First-principles data

At the r2SCAN, harmonic level, NaSb (P21/c) shows a ratio of the lowest phonon gap's upper edge to its lower (1 if there is no gap) by r2SCAN of 1, a zero-point energy by r2SCAN of 20.5 meV per atom and a vibrational entropy at 298 K by r2SCAN of 87.6 J/(mol K). In the lab, it shows a standard entropy of 99.8 J/(mol K) (298 K).

At the PBEsol+DMFT level, the tetragonal PtCoIr₂ (110) surface (P4mm) (7.6 Å film) shows an electronic heat capacity coefficient γ of 22.316 mJ/(mol K²).

At the r2SCAN level, orthorhombic Pd₅Ba₂P₄ (Fmmm) shows an energy above hull of 63 meV/atom, a cohesive energy of 4.27 eV/atom, a states at Fermi level of 0.39 per eV per atom, an unenhanced Sommerfeld coefficient of 10.0 mJ/(mol K²) and a density of 7.03 g/cm³.

According to r2SCAN, tetragonal RhZrMg (P4/nmm) has an energy above hull of 25 meV/atom, a cohesive energy of 4.84 eV/atom, a states at Fermi level of 0.49 per eV per atom, an unenhanced Sommerfeld coefficient of 3.45 mJ/(mol K²) and a density of 6.65 g/cm³.

According to PBEsol, cubic RhPtScMg (F4̄3m) has a lowest optical phonon at the zone centre (negative if imaginary) of 134.8 cm⁻¹, a mean linear thermal expansion coefficient at 300 K of 10.88 10⁻⁶/K, a mean Grüneisen parameter at 300 K of 1.932, a heat capacity at constant pressure at 300 K of 95.20 J/(mol K) and an entropy at 298.15 K of 127.60 J/(mol K).

At the r2SCAN level, BaPt2GaSi (P4/nmm) shows an energy above hull of 100 meV/atom, a cohesive energy of 5.06 eV/atom, a states at Fermi level of 0.64 per eV per atom, an unenhanced Sommerfeld coefficient of 7.55 mJ/(mol K²), a density of 10.25 g/cm³ and a formation energy with spin-orbit coupling of -0.856 eV/atom.

According to PBEsol+DMFT, the tetragonal Ni₈Pt (100) surface (I4/mmm) (7.5 Å film) has an electronic heat capacity coefficient γ of 229.05 mJ/(mol K²).

According to r2SCAN, harmonic, LaBiTh2O4 (P4/nmm) has a ratio of the lowest phonon gap's upper edge to its lower (1 if there is no gap) by r2SCAN of 1, a zero-point energy by r2SCAN of 44.3 meV per atom and a vibrational entropy at 298 K by r2SCAN of 232.8 J/(mol K).

At the r2SCAN level, monoclinic PaCe₅N₆ (C2/m) shows an energy above hull of 0.0 meV/atom, a cohesive energy of 6.33 eV/atom, a states at Fermi level of 0.69 per eV per atom, an unenhanced Sommerfeld coefficient of 19.4 mJ/(mol K²), a density of 8.63 g/cm³ and a formation energy with spin-orbit coupling of -1.753 eV/atom.

According to r2SCAN, quasi-harmonic to first order, at constant pressure, with the electrons' part, if any, tetragonal OsIr₂O₆ (P4₂/mnm) has a heat capacity at constant pressure at 300 K by r2SCAN of 157.5 J/(mol K).

At the r2SCAN level, orthorhombic AlBaSi₄O₃N₅ (Cmc2₁) shows a vibrational entropy (50 K) of 17 J/(mol K), a vibrational entropy (100 K) of 49 J/(mol K), a vibrational entropy (200 K) of 125 J/(mol K), a vibrational entropy (298 K) of 197 J/(mol K), a vibrational entropy (600 K) of 377 J/(mol K) and a vibrational entropy (1000 K) of 536 J/(mol K).

At the r2SCAN level, hexagonal Ni₂₀Zr₆P₁₃ (P6̄) shows an energy above hull of 0.0 meV/atom, a cohesive energy of 5.33 eV/atom, a states at Fermi level of 0.46 per eV per atom, an unenhanced Sommerfeld coefficient of 42.5 mJ/(mol K²) and a density of 7.31 g/cm³.

According to r2SCAN, hexagonal Lu₂CTe (P6₃/mmc) has an energy above hull of 0.0 meV/atom, a cohesive energy of 5.70 eV/atom, a states at Fermi level of 0.12 per eV per atom, an unenhanced Sommerfeld coefficient of 1.12 mJ/(mol K²), a density of 9.88 g/cm³ and a formation energy with spin-orbit coupling of -1.055 eV/atom.

According to r2SCAN, tetragonal AlNiCo₂ (I4̄m2) has an energy above hull of 91 meV/atom, a cohesive energy of 4.67 eV/atom, a states at Fermi level of 0.74 per eV per atom, an unenhanced Sommerfeld coefficient of 6.96 mJ/(mol K²) and a density of 7.40 g/cm³.

At the PET-OMAD-S (machine-learned potential) level, tetragonal PtRu (P4/mmm) shows a mean linear thermal expansion coefficient at 300 K of 8.172 10⁻⁶/K, a mean Grüneisen parameter at 300 K of 2.641, a heat capacity at constant pressure at 300 K of 48.48 J/(mol K) and an entropy at 298.15 K of 67.58 J/(mol K).

According to r2SCAN, Pd6AuBi (P4/mmm) has an energy above hull of 10 meV/atom, a cohesive energy of 3.96 eV/atom, a states at Fermi level of 0.69 per eV per atom, an unenhanced Sommerfeld coefficient of 13.04 mJ/(mol K²), a density of 13.28 g/cm³ and a formation energy with spin-orbit coupling of -0.147 eV/atom.